Calculated properties

a-Hf$_{18.18}$Si$_{18.18}$N$_{18.18}$O$_{45.45}$, Cu at an interstitial site, site average
functional: HSE06
remark: this method missed its lab check in oxides; a learned potential made the glass; only 1 of 6 sites gave a value
vertical level above valence band (charge +3 to +2): 1.13 eV
vertical level below conduction band (charge +3 to +2): 3.51 eV

a-W$_{25}$O$_{75}$, As replacing W, site average
functional: HSE06
remark: this method missed its lab check; a learned potential made the glass
vertical level above valence band (charge 0 to -1): 3.13 eV
vertical level below conduction band (charge 0 to -1): 0.66 eV
vertical level above valence band (charge -2 to -1): 1.65 eV
vertical level below conduction band (charge -2 to -1): 2.09 eV
vertical level above valence band (charge -3 to -2): 0.96 eV
vertical level below conduction band (charge -3 to -2): 2.80 eV

a-Hf$_{16.67}$Si$_{16.67}$O$_{66.67}$, Fe replacing Si, site average
functional: HSE06
remark: this method missed its lab check; a learned potential made the glass
vertical level above valence band (charge +1 to 0): 2.68 eV
vertical level below conduction band (charge +1 to 0): 3.26 eV
vertical level above valence band (charge 0 to -1): 3.09 eV
vertical level below conduction band (charge 0 to -1): 2.85 eV
vertical level above valence band (charge -1 to 0): 0.28 eV
vertical level below conduction band (charge -1 to 0): 5.67 eV

amorphous SnO2, interstitial Cl, mean over sites
functional: HSE06
remark: this method missed its lab check; a learned potential made the glass
vertical level above valence band (charge -1 to 0): 0.35 eV
vertical level below conduction band (charge -1 to 0): 1.96 eV